Computed values

[r²SCAN] (0001)-oriented Pt2In3 surface in P-3m1, #164, film thickness 16.6 Å: average DOS within approximately ±0.2 eV of the Fermi level = 0.223 states/eV per atom
[PET-OMAD-S (machine-learned potential)] La3In2 in Immm, -3.6% biaxial strain in the (010) plane (remark: without LO-TO splitting): maximum zone-center phonon frequency (no LO-TO splitting) = 157 1/cm